compound, symmetry, theory, interband ε2 at 3 eV, interband ε2 at 5 eV
Pd-Pt-Cu-Sn compound PdPtCuSn, F-43m, DFT-r2SCAN, 4.7, 6.0
Sc-Hf-Au compound ScHfAu2, P4/mmm, DFT-r2SCAN, 7.0, 8.3